With r²SCAN, we obtain for Sc$_2$AgGa$_2$ (P4/mbm) a distance to the convex hull of 0.0 meV/atom, an E$_{coh}$ per atom of 3.88 eV per atom, a D(E$_F$) of 0.61 per eV per atom, a bare linear specific-heat coefficient γ$_b$ of 7.15 mJ/(mol K²) and a crystallographic density D$_x$ of 5.94 g/cm^3.